DFT results

## CaY₂GaN (P4/mmm, tetragonal)
r2SCAN meta-GGA results
remark: metallic, and in good metals electrons carry most of the heat
bulk/shear modulus ratio: 1.21
longitudinal sound velocity: 6.11 km s⁻¹
shear sound velocity: 3.83 km s⁻¹
Debye-averaged speed of sound: 4.22 km s⁻¹
θ_Debye: 451 K
κL,min: 0.99 W/m-K

## Hf3ZrO (Pm-3m)
r2SCAN meta-GGA results
remark: metallic, and in good metals electrons carry most of the heat
bulk/shear modulus ratio: 1.79
longitudinal sound velocity: 4.57 km s⁻¹
shear sound velocity: 2.59 km s⁻¹
Debye-averaged speed of sound: 2.88 km s⁻¹
θ_Debye: 325 K
κL,min: 0.78 W/m-K

## Na5VO5 (Pbcm)
r2SCAN meta-GGA results
bulk/shear modulus ratio: 1.78
longitudinal sound velocity: 5.72 km s⁻¹
shear sound velocity: 3.24 km s⁻¹
Debye-averaged speed of sound: 3.61 km s⁻¹
θ_Debye: 449 K
κL,min: 1.2 W/m-K

## AlHf₄N₂S (P6̄m2, hexagonal)
r2SCAN meta-GGA results
remark: metallic, and in good metals electrons carry most of the heat
bulk/shear modulus ratio: 1.59
longitudinal sound velocity: 5.42 km s⁻¹
shear sound velocity: 3.17 km s⁻¹
Debye-averaged speed of sound: 3.52 km s⁻¹
θ_Debye: 425 K
κL,min: 1.1 W/m-K

## Tb₂RuB₆ (Pbam, orthorhombic)
r2SCAN meta-GGA results
remark: metallic, and in good metals electrons carry most of the heat
bulk/shear modulus ratio: 1.11
longitudinal sound velocity: 7.43 km s⁻¹
shear sound velocity: 4.75 km s⁻¹
Debye-averaged speed of sound: 5.22 km s⁻¹
θ_Debye: 704 K
κL,min: 1.9 W/m-K

## YAl (Cmcm, orthorhombic)
r2SCAN meta-GGA results
remark: metallic, and in good metals electrons carry most of the heat
bulk/shear modulus ratio: 1.74
longitudinal sound velocity: 5.48 km s⁻¹
shear sound velocity: 3.13 km s⁻¹
Debye-averaged speed of sound: 3.47 km s⁻¹
θ_Debye: 351 K
κL,min: 0.75 W/m-K

## B-type erbium oxyorthosilicate
r2SCAN meta-GGA results
bulk/shear modulus ratio: 1.49
longitudinal sound velocity: 5.19 km s⁻¹
shear sound velocity: 3.09 km s⁻¹
Debye-averaged speed of sound: 3.42 km s⁻¹
θ_Debye: 433 K
κL,min: 1.1 W/m-K

## NiAu₂F₈ (P2₁/c, monoclinic)
r2SCAN+U results
bulk/shear modulus ratio: 1.54
longitudinal sound velocity: 2.76 km s⁻¹
shear sound velocity: 1.63 km s⁻¹
Debye-averaged speed of sound: 1.81 km s⁻¹
θ_Debye: 224 K
κL,min: 0.58 W/m-K